Simulation summary

| Compound | Space group | System | Functional | Remark | Result |
|---|---|---|---|---|---|
| Ti2GeWN6 | No. 2 | - | r2SCAN meta-GGA | - | volumetric mass density 5.50 g/cc; cohesion energy 5.92 eV/atom; density of states at the Fermi level 0.20 per eV per atom |
| Ag2ZrTe3 | C2/m | - | r2SCAN+SOC | The undoped crystal's own electrons and holes change the coefficient by 10 μV/K or more up to 10¹⁹ per cm³ at 600 K and up to 10²⁰ at 900 K, and the second set's often at heavier doping and lower temperature too. Those values hang on the gap, and on giving electrons and holes the same relaxation time. r2SCAN usually makes a gap too narrow | thermopower S (undoped, T = 300 K) 202 μV K⁻¹; thermopower S (undoped, T = 600 K) 69 μV K⁻¹; thermopower S (undoped, T = 900 K) 47 μV K⁻¹ |
| Al2Se5 | No. 87 | - | HSE06 hybrid DFT | - | calculated VBM–CBM gap 2.34 eV |
| C10H18Br2N4S2Sn | No. 2 | -1.2% strain applied along the [010] axis | PET-MAD-S 1.6+D3(BJ) (machine-learned potential) | - | uniaxial tensile stress (negative in compression) -0.301 GPa |